First-principles data

[r2SCAN] Li4 O4 Pb1 [Cmcm, no. 63], temp. 300 K: median free path ℓ of the phonons that carry heat = 96 nm, thermal-conductivity-weighted median phonon group velocity = 2.6 km s⁻¹, κ-weighted median phonon relaxation time = 35 ps
[HSE06] Ba6 Br1 Ga2 I3 [C2/m, no. 12]: calculated VBM–CBM gap = 0.00 eV
[r2SCAN] Mn1 Si1 Ta1 [Amm2, no. 38]: modulus of rigidity (G) = 112 GPa, E-modulus = 275 GPa, Poisson's ratio ν = 0.23, calculated density = 10.4 g/cc, incompressibility K = 168 GPa, universal anisotropy = 1.1
[HSE06] YBi2InO6 [P21/c]: calculated VBM–CBM gap = 4.01 eV
[PBEsol] Hf1 O6 Sn1 Ti1 [P312, no. 149]: low-frequency dielectric constant = 34.4
[LDA] antifluorite Rb2O [Fm-3m, no. 225]: calculated lowest direct bandgap = 1.913 eV
[r2SCAN] LiMnAs [P4/nmm]: K_0 = 43 GPa
[evGW0@r2SCAN] C9H11NO3 [P1, no. 1], under 1 GPa: calculated VBM–CBM gap = 6.07 eV
[r2SCAN+U] MnWO4 [P21/c]: effective mass of electrons along the crystallographic c axis = 0.32 m_0, electron effective mass m_e* along the b direction = 0.54 m_0, effective mass of electrons normal to the (100) plane = 6.9 m_0
[PBEsol] La1 Na1 O1 Te1 [P4/nmm, no. 129]: minimum optical phonon frequency ω_min at the Γ point (imaginary modes negative) = 60.59 cm⁻¹, average electronic part of the relative permittivity = 6.285, zero-frequency electronic refractive index (directional average) = 2.507, extraordinary minus ordinary refractive index = -0.116
[r2SCAN] C2 Ca1 N2 S2 [C2/c, no. 15]: bulk-to-shear modulus ratio = 1.72, longitudinal elastic wave velocity (v_l) = 5.19 km s⁻¹, shear wave velocity = 2.97 km s⁻¹, average elastic wave velocity v_m = 3.30 km s⁻¹, Debye temperature = 380 K, glass limit of κ_lat = 0.93 W/(m K)
[HSE06] Cd1 Ga1 P1 S1 [R3m, no. 160]: electronic dielectric constant = 7.06, optical refractive index = 2.66, birefringence = 0.024, reflectance in the transparent region below the gap = 0.205, electronic contribution to the polarizability = 14.4 Å³ per formula unit
[r2SCAN+rVV10] AuGa2Te4 [P-42m]: product of resistivity and electron mean free path along the least favourable axis = 64.7 ×10⁻¹⁶ Ω m²
[r2SCAN] Al2 Ga2 Zn5 [Imma, no. 74]: Zn 3d electron count per atom (filled states) = 9.9, band center ε_3d − E_F of occupied Zn states = -8.01 eV, Ga 4s electron count per atom (filled states) = 1.5, band center ε_4s − E_F of occupied Ga states = -6.37 eV, Ga 4p electron count per atom (filled states) = 2.8, band center ε_4p − E_F of occupied Ga states = -4.11 eV
[r2SCAN] In6 Mg1 Sc1 [P4/mmm, no. 123]: width of the hyperbolic region = 0.00 eV, absorptive part ε_2 of the interband dielectric function averaged from 800 to 2500 nm = 68
[HSE06 with spin–orbit coupling] LaAgSnTe3 [P21/m]: largest principal value of the undoped σ/τ tensor at 600 K = 0.00020 ×10¹⁸ per Ω m s, largest principal value of the undoped σ/τ tensor at 900 K = 0.013 ×10¹⁸ per Ω m s, σ_2/τ (undoped, 600 K) = 0.00010 ×10¹⁸ per Ω m s, σ_2/τ (undoped, 900 K) = 0.0063 ×10¹⁸ per Ω m s, undoped electrical conductivity normalised by relaxation time τ (third principal axis, 600 K) = 4.7e-05 ×10¹⁸ per Ω m s, undoped electrical conductivity normalised by relaxation time τ (third principal axis, 900 K) = 0.0031 ×10¹⁸ per Ω m s
[r2SCAN with HSE06 band edges] Mo1 O6 Sr2 Zn1 [I4/m, no. 87], lithium-for-strontium substitution (Li(Sr)), in the growth environment that most promotes this defect (remark: further charges may be stable): formation energy (E_F = E_g/2) = 1.80 eV
[r2SCAN] BaSrMgAs2 [Cmc21] (remark: signs depend on the cell's orientation): second-harmonic generation coefficient d31 = -13.0 pm/V, second-harmonic generation coefficient d32 = -6.89 pm/V, second-harmonic generation coefficient d33 = -3.76 pm/V
[r2SCAN+U] O9 V2 Zn4 [P21, no. 4]: total magnetic moment per atom = 0.00 Bohr magnetons per atom
[r2SCAN with spin–orbit coupling] Cu3 Rb1 S2 [C2/m, no. 12], free holes (remark: The undoped crystal's own electrons and holes change the coefficient by 10 μV/K or more up to 10¹⁹ per cm³ at 900 K, and the second set's often at heavier doping and lower temperature too. Those values hang on the gap, and on giving electrons and holes the same relaxation time. r2SCAN usually makes a gap too narrow. HSE06 gives these bands a gap of 1.54 eV): peak thermoelectric power factor per relaxation time at 300 K = 17 ×10¹⁰ W/(m K² s), peak thermoelectric power factor per relaxation time at 600 K = 28 ×10¹⁰ W/(m K² s), peak thermoelectric power factor per relaxation time at 900 K = 39 ×10¹⁰ W/(m K² s)
[optPBE-vdW] Cu8 Pd1 Sc3 [P3m1, no. 156], neutral scandium vacancy (V(Sc)) (next to 12 Cu, 1 Pd and 3 Sc), cell size N_atoms = 36: DOS near E_F (about ±0.4 eV) = 0.628 states/eV per atom
[r2SCAN with spin–orbit coupling] Cu1 Mn1 Se1 Te1 [R3m, no. 160]: orbital moment μ_L of Cu for b-axis magnetisation = 0.006 μ_B
[r2SCAN+rVV10] Bi1 Br6 Tb1 [C2, no. 5]: Tb 5d electron count per atom (filled states) = 1.7, Bi 6s electron count per atom (filled states) = 2.0, normalized first moment of the occupied Bi 6s projected density of states about the VBM = -9.19 eV, Bi 6p electron count per atom (filled states) = 2.0, Br 4p electron count per atom (filled states) = 5.3, normalized first moment of the occupied Br 4p projected density of states about the VBM = -1.44 eV
[r2SCAN+rVV10 shifted to the HSE06 gap] Pa1 Rb4 S12 U3 [Im-3m, no. 229]: optical absorption coefficient for vertical transitions at a wavelength of 589 nm = 27 per μm, ideal solar cell efficiency for a 0.5 μm thick absorber with direct absorption only = 30.0 %